Crystal & Functional & Remark & Result \\
\hline
interface between ScAu and β-Ga$_2$O$_3$(001) & r2SCAN with HSE06 band edges & this method failed its lab check & φ$_{Bn}$ -0.04 eV; φ$_{Bp}$ 4.23 eV \\
interface between ZrSi and c-BN(001) & r2SCAN with HSE06 band edges & this method failed its lab check & φ$_{Bn}$ 3.22 eV; φ$_{Bp}$ 2.56 eV \\
cubic Nb$_3$Pt(100) contact to hexagonal AlN(10$\bar{1}$0), fit 2 & r2SCAN+rVV10 with HSE06 band edges & this method failed a lab check: a barrier's change between two metals on one substrate & φ$_{Bn}$ 2.58 eV; φ$_{Bp}$ 3.07 eV \\
a-Sc$_{0.7}$Nb$_{0.3}$O$_{1.8}$/Si & r2SCAN with hybrid band edges & a learned potential made the glass; this method failed its lab check & CBO (Sc$_{0.7}$Nb$_{0.3}$O$_{1.8}$ relative to Si) 0.519 eV; VBO (hole barrier) 3.813 eV \\